{"compound": "monoclinic La4SbO3SeF", "space_group": "#3", "method": "r2SCAN", "unit cell volume [Å³]": 214.6, "number of atoms in the cell": 10, "volume per atom [Å³]": 21.46}